DFT results

amorphous Y2O3, interstitial N, mean over sites / HSE06 (remark: this method missed its lab check; a learned potential made the glass) / vertical transition level (+1 → 0) relative to the valence band maximum: 3.66 eV / vertical defect level below E_c, charge state +1 to 0: 1.49 eV / vertical transition level (0 → +1) relative to the valence band maximum: 0.45 eV / vertical defect level below E_c, charge state 0 to +1: 4.71 eV / vertical transition level (0 → -1) relative to the valence band maximum: 3.90 eV / vertical defect level below E_c, charge state 0 to -1: 1.25 eV
a-La₂₀Al₂₀O₆₀, Sn_Al, arithmetic mean over sites / HSE06 (remark: this method missed its lab check; a learned potential made the glass) / vertical transition level (+1 → 0) relative to the valence band maximum: 5.08 eV / vertical defect level below E_c, charge state +1 to 0: 0.20 eV / vertical transition level (0 → +1) relative to the valence band maximum: 1.51 eV / vertical defect level below E_c, charge state 0 to +1: 3.75 eV / vertical transition level (0 → -1) relative to the valence band maximum: 4.41 eV / vertical defect level below E_c, charge state 0 to -1: 0.86 eV
amorphous Ga2O3, Nb on Ga's site, mean over sites / HSE06 (remark: this method missed its lab check; a learned potential made the glass; only 1 of 6 sites gave a value) / vertical transition level (+2 → +1) relative to the valence band maximum: 4.11 eV / vertical defect level below E_c, charge state +2 to +1: -0.32 eV
amorphous SiO2, N on O's site, mean over sites / HSE06 (remark: this method missed its lab check; a learned potential made the glass; HSE06 spreads holes too much in silica; often inside a band) / vertical transition level (0 → +1) relative to the valence band maximum: -0.20 eV / vertical defect level below E_c, charge state 0 to +1: 7.70 eV
a-La₁₈.₁₈Hf₁₈.₁₈O₆₃.₆₄, C_O, arithmetic mean over sites / HSE06 (remark: this method missed its lab check; a learned potential made the glass) / vertical transition level (+2 → +1) relative to the valence band maximum: 4.16 eV / vertical defect level below E_c, charge state +2 to +1: 1.17 eV / vertical transition level (+1 → +2) relative to the valence band maximum: 1.72 eV / vertical defect level below E_c, charge state +1 to +2: 3.62 eV / vertical transition level (+1 → 0) relative to the valence band maximum: 4.44 eV / vertical defect level below E_c, charge state +1 to 0: 0.89 eV
a-Ge₃₃.₃₃O₆₆.₆₇, W_Ge, arithmetic mean over sites / HSE06 (remark: this method missed its lab check; a learned potential made the glass; often inside a band) / vertical transition level (+1 → 0) relative to the valence band maximum: 5.30 eV
a-Al₂₈.₅₇Mg₁₄.₂₉O₅₇.₁₄, Rh_Mg, arithmetic mean over sites / HSE06 (remark: this method missed its lab check; a learned potential made the glass) / vertical transition level (+2 → +1) relative to the valence band maximum: 1.89 eV / vertical defect level below E_c, charge state +2 to +1: 3.29 eV / vertical transition level (+1 → 0) relative to the valence band maximum: 4.30 eV / vertical defect level below E_c, charge state +1 to 0: 0.87 eV / vertical transition level (0 → +1) relative to the valence band maximum: 0.70 eV / vertical defect level below E_c, charge state 0 to +1: 4.47 eV
amorphous InGaZnO4, Fe on In's site, mean over sites / HSE06 (remark: this method missed its lab check; a learned potential made the glass; only 3 of 6 sites gave a value) / vertical transition level (0 → +1) relative to the valence band maximum: -0.14 eV / vertical defect level below E_c, charge state 0 to +1: 2.91 eV